Sm$_{2}$Ir$_{3}$Ge$_{5}$ (space group Ibam, no. 72) by r²SCAN -> CIE L* 71, color coordinate a* 1, color parameter b* 0.00, colour coordinate C* (CIELAB) 1
Sr$_{2}$RhIrSi$_{2}$ (space group P$\bar{4}$m2, no. 115) by r2SCAN+rVV10 -> CIE L* 71, color coordinate a* 1, color parameter b* 12, colour coordinate C* (CIELAB) 12
Hf$_{4}$Co$_{7}$Si$_{6}$ (space group Im$\bar{3}$m, no. 229) by r²SCAN -> CIE L* 77, color coordinate a* 6, color parameter b* 1, colour coordinate C* (CIELAB) 6
Hf$_{2}$Cu$_{3}$Ga (space group Fmmm, no. 69) by r²SCAN -> CIE L* 78, color coordinate a* -1, color parameter b* 10, colour coordinate C* (CIELAB) 10
Ba2AgAu6Si (space group R-3m) by r²SCAN -> CIE L* 76, color coordinate a* 3, color parameter b* -3, colour coordinate C* (CIELAB) 4
ScPtSi$_{2}$ (space group Pnma, no. 62) by r²SCAN -> CIE L* 74, color coordinate a* -1, color parameter b* 5, colour coordinate C* (CIELAB) 5
Tl$_{2}$GaF$_{8}$ (space group C2/m, no. 12) by r²SCAN -> CIE L* 19, color coordinate a* 19, color parameter b* -6, colour coordinate C* (CIELAB) 20
V$_{4}$NiRu$_{5}$ (space group P4/mmm, no. 123) by r²SCAN -> CIE L* 83, color coordinate a* 0.00, color parameter b* -2, colour coordinate C* (CIELAB) 2
Sr2NbO4 (space group I4/mmm) by r²SCAN -> CIE L* 31, color coordinate a* -4, color parameter b* -5, colour coordinate C* (CIELAB) 6
Sc$_{3}$Mg$_{2}$Zr$_{2}$ (space group Cmmm, no. 65) by r²SCAN -> CIE L* 80, color coordinate a* 0.00, color parameter b* -1, colour coordinate C* (CIELAB) 1
NbNiRhIr (space group Pmmm, no. 47) by r²SCAN -> CIE L* 84, color coordinate a* -1, color parameter b* 1, colour coordinate C* (CIELAB) 1
Sc$_{3}$Nb$_{2}$WC$_{6}$ (space group C2/m, no. 12) by r²SCAN -> CIE L* 73, color coordinate a* 1, color parameter b* 5, colour coordinate C* (CIELAB) 5
TaNi$_{2}$Pd (space group I4/mmm, no. 139) by r²SCAN -> CIE L* 79, color coordinate a* 2, color parameter b* -2, colour coordinate C* (CIELAB) 3
MgPt3Zn2 (space group Cmmm) by r²SCAN -> CIE L* 81, color coordinate a* 0.00, color parameter b* 5, colour coordinate C* (CIELAB) 5
Sc$_{2}$IrPt$_{3}$Si$_{4}$ (space group P$\bar{4}$m2, no. 115) by r²SCAN -> CIE L* 74, color coordinate a* -1, color parameter b* 0.00, colour coordinate C* (CIELAB) 1
CuRhO$_{3}$ (space group Cmmm, no. 65) by r2SCAN+U -> CIE L* 61, color coordinate a* -2, color parameter b* 4, colour coordinate C* (CIELAB) 5
Ta$_{3}$Fe$_{2}$ (space group P4/mmm, no. 123) by r²SCAN -> CIE L* 78, color coordinate a* 0.00, color parameter b* 0.00, colour coordinate C* (CIELAB) 0.00
CaNi$_{6}$P$_{4}$ (space group P$\bar{6}$m2, no. 187) by r²SCAN -> CIE L* 72, color coordinate a* 4, color parameter b* 1, colour coordinate C* (CIELAB) 5
Sr2PtAu3Ga4 (space group P-4m2) by r²SCAN -> CIE L* 87, color coordinate a* -2, color parameter b* 6, colour coordinate C* (CIELAB) 7
BaLa2Ag3 (space group P4/mmm) by r²SCAN -> CIE L* 74, color coordinate a* 3, color parameter b* 6, colour coordinate C* (CIELAB) 6
BaTaSe$_{3}$ (space group P6$_{3}$/mmc, no. 194) by r2SCAN+rVV10 -> CIE L* 64, color coordinate a* 0.00, color parameter b* 6, colour coordinate C* (CIELAB) 6
ordered Mo$_{3}$Ge$_{0.75}$Si$_{0.25}$ (space group Pmmm, no. 47) by r²SCAN -> CIE L* 81, color coordinate a* -1, color parameter b* -2, colour coordinate C* (CIELAB) 2
Rh$_{5}$CuZn$_{6}$ (space group Immm, no. 71) by r²SCAN -> CIE L* 80, color coordinate a* -1, color parameter b* 4, colour coordinate C* (CIELAB) 4
Mg8RuSn2 (space group Immm) by r²SCAN -> CIE L* 83, color coordinate a* -3, color parameter b* -2, colour coordinate C* (CIELAB) 3